Calculations on rhombohedral BaPt₃ (R3̄m, #166) with r2SCAN yield a volume of the unit cell (hexagonal axes) of 295.6 Å³ and a number of atoms in the cell of 12.

Calculations on tetragonal RuMn (P4/mmm, #123) with LDA yield a volume of the unit cell of 23.68 Å³ and a number of atoms in the cell of 2.

Calculations on Ga4AlN5 (Cm) with GFN1-xTB (tight binding) yield a volume of the unit cell of 255.8 Å³, a number of formula units Z of 2 and a volume per atom of 12.79 Å³.

With r2SCAN, we obtain for KLiCd2Bi2 (Amm2) a volume of the unit cell of 371.5 Å³ and a number of formula units Z of 2.